First-principles data

MgZnS2 (P-4m2); r²SCAN; vibrational entropy at 50 K: 9.6 J/(mol K); vibrational entropy at 100 K: 32.0 J/(mol K); vibrational entropy at 200 K: 75.6 J/(mol K); vibrational entropy at 298 K: 109.2 J/(mol K); vibrational entropy at 600 K: 174.4 J/(mol K); vibrational entropy at 1000 K: 224.4 J/(mol K)